Computed values

At the Meep, on r2SCAN level, NiCu7 (Fm-3m) shows a dense-line contrast of the mask of 94.1 % and a best focus (BF) difference between two pitches on the photomask of 12.5 nm.
According to Meep, on r2SCAN, hexagonal Ir2Pr3SrGe6 (P6/mmm) has a dense-line contrast of the mask of 93.7 % and a best focus (BF) difference between two pitches on the photomask of 8.0 nm.
At the Meep, on r2SCAN level, double perovskite IrCoLa2O6 shows a dense-line contrast of the mask of 99.9 % and a best focus (BF) difference between two pitches on the photomask of 15.3 nm.